Ga on As's site next to Sn on Ga's site in zinc-blende GaAs (space group F-43m) was studied in DFT (r2SCAN) (remark: Ga_As–Sn_Ga(-1) can rearrange into a lower defect), where its association energy (isolated defects minus complex) for (Ga_As-Sn_Ga)′ from Ga_As′′ + Sn_Ga^{•} equals 1.07 eV.

Within hybrid DFT (HSE06), a pair made of sulfur substituting for oxygen and a potassium interstitial defect (S_O–K_i) in alpha-quartz silica (space group P3_221, no. 154) (remark: the host may rearrange around S_O–K_i(-1); the host may rearrange around K_i(-1)) is found to have an association energy (isolated defects minus complex) for (S_O-K_i)′ from S_O^{×} + K_i′ of 0.67 eV.